First-principles data

Hf3CTe [Cmcm] was studied in r²SCAN, where its bandgap calculated with spin–orbit coupling (SOC) equals 0.00 eV.
monoclinic IrFeCaC₂ [Cm] was studied in r²SCAN, where its bandgap calculated with spin–orbit coupling (SOC) equals 0.00 eV.
Within r²SCAN, tetragonal PtCo₂Sc₃ [P4/mmm] is found to have a bandgap calculated with spin–orbit coupling (SOC) of 0.00 eV.
Ca2IrZn [Amm2] was studied in r²SCAN, where its bandgap calculated with spin–orbit coupling (SOC) equals 0.00 eV.
hexagonal Al₃IrY₃Si₂ [P6̄2m] was studied in r²SCAN, where its bandgap calculated with spin–orbit coupling (SOC) equals 0.00 eV.
trigonal Cd₇MgO₈ [P3m1] was studied in HSE06, where its bandgap calculated with spin–orbit coupling (SOC) equals 1.43 eV, its ρ equals 6.22 g/cm^3 and its energy relative to competing phases equals 33 meV atom⁻¹.
Within r²SCAN, cubic Pu₃CeBa₄O₁₂ [Im3̄m] is found to have a bandgap calculated with spin–orbit coupling (SOC) of 0.31 eV.
Within HSE06, orthorhombic BiSb [Pmma] is found to have a bandgap calculated with spin–orbit coupling (SOC) of 0.00 eV.
Within r²SCAN, tetragonal AlAu₂Ti₃ [P4/mmm] is found to have a bandgap calculated with spin–orbit coupling (SOC) of 0.00 eV.
cubic Pb₄Ag₃F₁₂ [Im3̄] was studied in r²SCAN, where its bandgap calculated with spin–orbit coupling (SOC) equals 0.00 eV.
Within HSE06, a randomly mixed alloy of (Ba₀.₈₉₃Sr₀.₁₀₇)₂In₂O₅ [Ima2] is found to have a bandgap calculated with spin–orbit coupling (SOC) of 2.21 eV, a computed smallest valence-to-conduction band separation at the same k-point of 2.21 eV and a computed band gap bowing parameter of -0.11 eV.
Within r²SCAN, rhombohedral Al₆AuPdBa₂ [R3̄m] is found to have a bandgap calculated with spin–orbit coupling (SOC) of 0.00 eV.